DFT results

1. tetragonal AlInAs$_{2}$(100) [zincblende (110)] on orthorhombic BaPdS$_{2}$(110): r²SCAN+rVV10 work of separation W$_{sep}$ 0.59 J m-2, closest atomic contact across the interface 2.43 Å, dipole potential step across the interface 1.90 eV
2. Ir(111) on Li2SiO3(100) (lithium metasilicate structure): r²SCAN+rVV10 (remark: this method failed a lab check: a work of adhesion's change between two substrates) work of separation W$_{sep}$ 0.57 J m-2, min(W$_{sep}$, 2γ_metal) 0.57 J m-2, Young–Dupré contact angle 144 °
3. cubic MgAg(110) on tungsten(110) [Im$\bar{3}$m]: r²SCAN+rVV10 work of separation W$_{sep}$ 2.93 J m-2, closest atomic contact across the interface 2.80 Å, Φ(MgAg) − Φ(W) -0.878 eV
4. orthorhombic barium carbonate (001) on tetragonal copper aluminum diselenide (101): r²SCAN+rVV10 work of separation W$_{sep}$ 0.617 J m-2, closest atomic contact across the interface 1.79 Å, dipole potential step across the interface -1.99 eV
5. cubic silicon(111) on cubic ruthenium monosilicide (100), fit 2: r²SCAN+rVV10 work of separation W$_{sep}$ 3.16 J m-2, closest atomic contact across the interface 2.31 Å, dipole potential step across the interface -0.176 eV
6. tetragonal TiAlN$_{2}$(001) [rock salt (100)] on orthorhombic osmium diphosphide (101): r²SCAN+rVV10 (remark: this method failed a lab check: work of separation) work of separation W$_{sep}$ 2.75 J m-2
7. rhombohedral NaInS$_{2}$(10$\bar{1}$4) on cubic gallium arsenide (110): r²SCAN+rVV10 work of separation W$_{sep}$ 0.503 J m-2, closest atomic contact across the interface 2.47 Å, dipole potential step across the interface -0.985 eV
8. orthorhombic K$_{2}$PtS$_{2}$(011) on rhombohedral KLaO$_{2}$(10$\bar{1}$4): r²SCAN+rVV10 work of separation W$_{sep}$ 0.39 J m-2, closest atomic contact across the interface 2.81 Å, dipole potential step across the interface 0.01 eV
9. cubic cesium(100) on cubic lanthanum phosphide (100): r²SCAN+rVV10 (remark: this method failed a lab check: work of separation) work of separation W$_{sep}$ 0.42 J m-2
10. calcium hexaboride-structured lanthanum hexaboride (111)–antimony(0001) interface: r²SCAN+rVV10 work of separation W$_{sep}$ 0.54 J m-2, min(W$_{sep}$, 2γ_metal) 0.54 J m-2, Young–Dupré contact angle 37 °, vertical distance across the interface 2.47 Å
11. I-42d AgAlSe2(101) on I-42d AgInS2(101): r²SCAN+rVV10 ideal work of separation 1.16 J m-2, minimum atom–atom separation across the interface 2.26 Å, potential energy step across the interfacial dipole layer 0.21 eV
12. Cmc21 Cs2Se3(110) on P-1 HfZrO4(110) [baddeleyite (110)]: r²SCAN+rVV10 work of separation W$_{sep}$ 0.535 J m-2, closest atomic contact across the interface 2.75 Å, dipole potential step across the interface -0.660 eV
13. orthorhombic yttrium scandate (110) on rhombohedral tellurium trioxide (01$\bar{1}$2): r²SCAN+rVV10 work of separation W$_{sep}$ 2.72 J m-2, closest atomic contact across the interface 1.90 Å, dipole potential step across the interface -5.19 eV
14. tetragonal zirconium dihydride (101) on cubic lithium fluoride (100): r²SCAN+rVV10 (remark: this method failed a lab check: work of separation) work of separation W$_{sep}$ 0.446 J m-2
15. cubic cesium fluoride (110) on orthorhombic Bi$_{2}$Al$_{4}$O$_{9}$(100): r²SCAN+rVV10 work of separation W$_{sep}$ 0.593 J m-2, closest atomic contact across the interface 2.54 Å, dipole potential step across the interface -0.658 eV
16. cubic BaNbO$_{3}$(110) on cubic YZn(110): r²SCAN+rVV10 work of separation W$_{sep}$ 1.73 J m-2, closest atomic contact across the interface 2.11 Å, Φ(BaNbO$_{3}$) − Φ(YZn) -0.729 eV